r2SCAN+rVV10 predicts that Y₂CaSe₄ (Imma, no. 74) (absolute temperature 300 K) has a phonon thermal conductivity along the a axis of 5.5 W/m-K, a lattice contribution to the b-axis thermal conductivity of 4.0 W/m-K and a phonon thermal conductivity parallel to c of 4.4 W/m-K.
r2SCAN predicts that calcium selenate (P6₄22, no. 181) has an energy above the convex hull of 21 meV per atom, a cohesive energy (E_coh) of 4.46 eV/atom and a ρ of 3.09 g/cm3. In the lab, CaSeO4 (tetragonal, I41/a) shows a density of 3.93 g/cm³.
EAM (force field) gives Pd4PtAg4 (I4/mmm) a Debye temperature (elastic) of 247.7 K.
r2SCAN gives SrAl₂P₄O₁₄ (P1̄, no. 2) a largest ω_LO among the polar modes of 1308 cm^-1.
r2SCAN predicts that SrTlO₂Cl (P2₁/m, no. 11) has an electron effective mass perpendicular to the ab plane of 0.60 mₑ, an electron effective mass m_e* along the b direction of 0.73 mₑ and an electron effective mass along a of 0.81 mₑ.
r2SCAN gives the (211) surface of AlPtY₄ (F4̄3m, no. 216) a surface energy γ of 1.23 J/m².
r2SCAN predicts that the (001) surface of CoMn₃B₄ (Pm, no. 6) (Co termination above B) has a work function Φ of 4.23 eV.
r2SCAN+U+rVV10 predicts that NbMnP₂O₆ (P1̄, no. 2) has a V/N of 12.3 Å3/atom.